formula & space group & theory & result \\
\hline
Mg$_{2}$RuH$_{6}$ & Fm$\bar{3}$m & PET-OMat-S (machine-learned potential) & cell volume 292.1 Å³; number of formula units Z 4; volume per atom 8.115 Å³ \\
CdZn$_{2}$SSe$_{2}$ & Cm & SevenNet-l3i5 (machine-learned potential) & cell volume (Z = 2) 291.9 Å³ \\